{"formula": "amorphous Ge36Te64", "xc": "r²SCAN with HSE06's shift", "remark": "a learned potential made the glass", "n (λ = 1550 nm)": 4.571}
{"formula": "Hg3Se2Cl2", "sg": "I213", "case": "N on Se's site", "xc": "HSE06", "acceptor level (0/1-) above E_v [eV]": 1.69, "acceptor level (0/1-) below E_c [eV]": 1.20}
{"formula": "CaLa2Ni9", "sg": "R3m", "xc": "r2SCAN", "remark": "metallic, and in good metals electrons carry most of the heat", "B/G ratio": 2.57, "longitudinal acoustic velocity [km s⁻¹]": 4.82, "v_t [km s⁻¹]": 2.44, "mean sound speed [km s⁻¹]": 2.73, "θ_Debye [K]": 332, "minimum lattice thermal conductivity κ_min [W/m-K]": 0.90}
{"formula": "chalcopyrite copper gallium ditelluride", "sg": "I-42d", "case": "conduction electrons", "xc": "HSE06 + SOC", "(S²σ/τ)_max at room temperature subject to abs(S) ≥ 100 μV/K [×10¹⁰ W/(m K² s)]": 8.2, "(S²σ/τ)_max at T = 600 K subject to abs(S) ≥ 100 μV/K [×10¹⁰ W/(m K² s)]": 42}
{"formula": "VFe2Pt3", "case": "(110) film, about 8 Å thick ({110} on the underlying tetragonal axes)", "xc": "PBEsol", "remark": "doubtful", "net spin moment [μ_B/atom]": 0.92}
{"formula": "Pt8Pd", "sg": "I4/mmm", "case": "(1 1 0)-oriented surface, t_film = 17.6 Å", "xc": "r2SCAN", "computed bandgap energy [eV]": 0.00}
{"formula": "Cd3ZnTe4", "sg": "I-42m", "xc": "r²SCAN + SOC", "S_undoped(600 K) with DOS scattering [μV/K]": -896, "S_undoped(900 K) with DOS scattering [μV/K]": -596}
{"formula": "AgBiSCl2", "sg": "Cmcm", "xc": "r²SCAN with HSE06 band edges", "n-type doping limit below the CBM [eV]": 0.57}
{"formula": "In3Ga4Sn2", "sg": "P-1", "xc": "r2SCAN", "Drude plasma frequency [eV]": 6.27, "r.m.s. Fermi speed [×10⁵ m/s]": 9.72, "electrical resistivity times electron MFP [×10⁻¹⁶ Ω m²]": 13.1, "minimum unscreened plasma frequency [eV]": 5.07, "maximum Drude plasma frequency [eV]": 7.55, "product of resistivity and electron mean free path along the most favourable axis [×10⁻¹⁶ Ω m²]": 9.53}
{"formula": "CaNbSbO6", "sg": "P-31c", "xc": "r2SCAN", "E_hull [meV atom⁻¹]": 68, "E_coh [eV/atom]": 5.65, "mass density [g/cm3]": 4.83, "ΔE_f with SOC [eV/atom]": -2.526}
{"formula": "Y5AuZn4", "sg": "P4/mmm", "xc": "r2SCAN", "intensity reflection coefficient at 450 nm [%]": 46, "intensity reflection coefficient at 550 nm [%]": 48, "intensity reflection coefficient at 633 nm [%]": 48, "intensity reflection coefficient at 650 nm [%]": 49}
{"formula": "AlB3As4", "sg": "R3m", "case": "external pressure of 8 GPa", "xc": "r2SCAN", "volumetric change [%]": -6.107}
{"formula": "PtSc6Se3S2", "sg": "C2/m", "xc": "r2SCAN", "unscreened free-carrier plasma energy ħω_p [eV]": 2.57, "minimum principal-axis bare plasma energy ħω_p,min [eV]": 1.96, "position of the lowest plasmon resonance [eV]": 17.88, "negative of the ratio of the real to the imaginary part of the permittivity at 633 nm": 0.28, "solar absorptance α_s (opaque) [%]": 50, "visible light transmission (VLT) through a 10 nm film [%]": 56}
{"formula": "Sc6MnNi5", "sg": "Pmma", "xc": "r2SCAN", "Sc-3d N(E_F) per eV per Sc atom": 0.54, "Mn-3d N(E_F) per eV per Mn atom": 0.42, "Ni-3d N(E_F) per eV per Ni atom": 0.41}
{"formula": "CuAlS2", "sg": "Pna21", "xc": "PBEsol, with the gap widened to HSE06's", "ε_∞ (scissor-corrected to the HSE06 gap)": 5.6, "ε_static (E_g widened to the HSE06 value)": 7.5}
{"formula": "GaSe2", "sg": "P-1", "case": "2D sheet, 1L nanosheet", "xc": "rVV10", "cleavage energy E_cl [J/m^2]": 0.36}
{"formula": "PtF3", "sg": "P321", "xc": "WC", "electronic density of states near the Fermi level (within about 0.4 eV) [states/eV per atom]": 0.432}
{"formula": "Ta3Cu2", "sg": "I4/mmm", "case": "external pressure of 4 GPa", "xc": "SOGGA11", "volume per atom [Å3/atom]": 16.1}
{"formula": "Sc5VRu6", "sg": "Cmmm", "xc": "r2SCAN", "real relative permittivity (n² − k²) at 633 nm": 4.8, "ε_2 at 633 nm": 23}
{"formula": "alpha-potassium ytterbium double tungstate", "xc": "HSE06", "computed minimum direct band gap [eV]": 4.72}
{"formula": "CaBi2O6", "sg": "P-31m", "xc": "r2SCAN", "Ca RMS displacement per axis at 298 K [Å]": 0.088, "Bi RMS displacement per axis at 298 K [Å]": 0.075, "O RMS displacement per axis at 298 K [Å]": 0.094}
{"formula": "Na3PmTb2Se6", "sg": "C2/m", "xc": "r²SCAN+rVV10", "remark": "4f levels left out", "computed bandgap energy [eV]": 2.12}
{"formula": "V2FeIr9", "sg": "P4/mmm", "xc": "r2SCAN", "absolute value of the spin moment μ_S at the Fe site (SOC included) [μB]": 3.33}
{"formula": "Ba3ZnTiWO9", "sg": "P6_3mc", "xc": "r2SCAN", "n_o": 2.080, "refractive index n_c (E ∥ c)": 2.105}
{"formula": "Co2Rh5Pt5", "sg": "C2/m", "xc": "r2SCAN", "shortest Rh–Pt bond length [Å]": 2.65, "shortest Co–Rh bond length [Å]": 2.66, "shortest Pt–Pt bond length [Å]": 2.67, "shortest Rh–Rh bond length [Å]": 2.68, "shortest Co–Pt bond length [Å]": 2.69}
{"formula": "HfCrGa5", "sg": "P4/mmm", "xc": "r2SCAN", "largest on-site spin moment (sphere-integrated) [μB]": 2.62}
{"formula": "ZrIrBi", "sg": "F-43m", "xc": "PET-OMAD-S (machine-learned potential)", "formation energy from the elements [eV/atom]": -0.63}
{"formula": "CO2", "sg": "P42/mnm", "xc": "HSE06+D3", "computed bandgap energy [eV]": 8.33}
{"formula": "Ti7Cr", "sg": "Cmmm", "xc": "SevenNet-0 (machine-learned potential)", "frequency of the lowest Γ-point optical mode (negative values denote imaginary frequencies) [cm^-1]": 58.38}
{"formula": "Zr2W2C3", "sg": "C2/m", "xc": "r2SCAN", "remark": "metallic, and in good metals electrons carry most of the heat", "B/G ratio": 1.82, "longitudinal acoustic velocity [km s⁻¹]": 6.20, "v_t [km s⁻¹]": 3.49, "mean sound speed [km s⁻¹]": 3.89, "θ_Debye [K]": 490, "minimum lattice thermal conductivity κ_min [W/m-K]": 1.3}
{"formula": "Y2ScCrS6", "sg": "P2_1/c", "xc": "r2SCAN", "elastic tensor component C44 [GPa]": 52.8, "elastic tensor component C55 [GPa]": 28.4, "elastic tensor component C66 [GPa]": 57.3, "elastic tensor component C15 [GPa]": -0.2, "elastic tensor component C25 [GPa]": 2.3, "elastic tensor component C35 [GPa]": -1.8}
{"formula": "VSn2S6", "sg": "R-3", "case": "2D sheet, 2 layers thick", "xc": "r²SCAN+D3(BJ)", "remark": "doubtful: the cells may differ in a second way, such as a distortion that only some of them made, so their differences needn't come from the stated change", "cleavage energy E_cl [J/m^2]": 0.24}